Simulation summary

crystal  symmetry  theory  result
KLa<sub>2</sub>FeO<sub>6</sub>  R-3  r2SCAN  volume of the unit cell (hexagonal axes, 30 atoms) 423.8 Å³; volume per atom 14.13 Å³
Nb<sub>3</sub>Te<sub>5</sub>Se  Cm  r2SCAN  unit cell volume 459.8 Å³; number of atoms in the cell 18; volume per atom 25.55 Å³